Calculated properties

[r²SCAN+U] KAg2FeV2O8 (space group P-3, trigonal): unit cell volume (Z = 1) = 189.0 Å³
[DFT-r2SCAN] Cd3BaO4 (space group Cmmm): conventional cell volume (16 atoms) = 239.3 Å³
[r²SCAN+rVV10] Ag12Cd12Ga11CmTe36 (space group Cm): unit cell volume = 4582 Å³, number of atoms in the cell = 144
[DFT-PBE] Th3Pt3As4 (space group I-43d): conventional cell volume (Z = 4) = 885.6 Å³